DFT results

formula & space group & theory & result \\
\hline
KIF2 & No. 194 & LDA & unit cell volume (8 atoms) 186.7 Å³ \\
Ca2Ni2Ga3 & C2/m & MACE-MPA-0 (machine-learned potential) & volume of the unit cell (Z = 2) 260.0 Å³ \\
ordered In0.75Ga0.25Sb0.25As0.75 & No. 25 & PET-OMAD-S (machine-learned potential) & cell volume V 226.4 Å³; number of atoms in the cell 8 \\
Ba4CuN3 & No. 12 & r2SCAN & cell volume V 385.4 Å³; number of atoms in the cell 16; volume per atom 24.09 Å³ \\
Pt3CoGeSi3 & No. 6 & r2SCAN & unit cell volume 115.8 Å³; number of formula units Z 1 \\
Sn3S5 & Pnma & r2SCAN+rVV10 & volume of the conventional unit cell (32 atoms) 791.4 Å³; volume per atom 24.73 Å³ \\
TiCd2 & No. 191 & optB86b-vdW & unit cell volume (Z = 1) 57.39 Å³ \\
La2ZrO5 & No. 12 & PBE & cell volume V (Z = 4) 531.8 Å³; volume per atom 16.62 Å³ \\
Ta2P4O15 & No. 4 & r2SCAN & cell volume 588.4 Å³; number of formula units Z 2 \\
MoCrAl3Si & No. 7 & r2SCAN & unit-cell volume (Z = 2) 173.8 Å³; volume per atom 14.48 Å³ \\
K3FeF6 & No. 225 & PET-OMat-S (machine-learned potential) & unit cell volume (40 atoms) 711.4 Å³ \\
TbAgS2 & No. 166 & r2SCAN & unit cell volume (hexagonal axes, 12 atoms) 256.8 Å³ \\
Zr2VTe4 & No. 2 & PET-OMat-S (machine-learned potential) & unit cell volume (7 atoms) 182.7 Å³; volume per atom 26.10 Å³ \\
hexagonal tungsten bronze NaW3O9 & No. 191 & PBE & volume of the unit cell 185.0 Å³; number of atoms in the cell 13 \\
PdPbI6 & R-3m & LAK & cell volume V (hexagonal axes) 1064 Å³; number of formula units Z 3 \\
LaIr2Ge2 & No. 129 & r2SCAN & cell volume (10 atoms) 187.1 Å³ \\
BaPt2InSn & No. 11 & r2SCAN & cell volume V 244.0 Å³; number of formula units Z 2 \\
cubic strontium germanate & - & r2SCAN & conventional cell volume 55.00 Å³; number of formula units Z 1 \\
CBrN & No. 107 & PET-MAD-S 1.6+D3(BJ) (machine-learned potential) & cell volume 155.8 Å³; number of atoms in the cell 6 \\
W3ReC4 & No. 187 & r2SCAN & unit cell volume (Z = 1) 82.24 Å³ \\
InGaPSb & No. 160 & SevenNet-l3i5+D3(BJ) (machine-learned potential) & unit cell volume (hexagonal axes) 649.1 Å³; number of formula units Z 6 \\
zinc silicate phase II & - & PET-MAD-S 1.6 (machine-learned potential) & unit-cell volume (Z = 4) 316.4 Å³ \\
Al2S3 & C2/m & HSE06+D3(BJ) & unit cell volume (Z = 4) 431.4 Å³ \\
Ba3InO4Cl & No. 215 & r2SCAN & unit cell volume 203.2 Å³; number of formula units Z 1 \\